First-principles data

Crystal  Symmetry  Theory  Result
dhcp Au  -  MACE-MPA-0 (machine-learned potential)  unit cell volume (4 atoms) 72.35 Å³; volume per atom 18.09 Å³
Cd2Zr3O8  C2/m  PET-MAD-S 1.6 (machine-learned potential)  conventional cell volume (26 atoms) 367.6 Å³
Ni3S4  Fd-3m  r2SCAN  volume of the unit cell (Z = 8) 836.1 Å³
Mg2ZrGeO6  Pmm2  MACE-MPA-0+D3(BJ) (machine-learned potential)  cell volume 129.8 Å³; number of formula units Z 1; volume per atom 12.98 Å³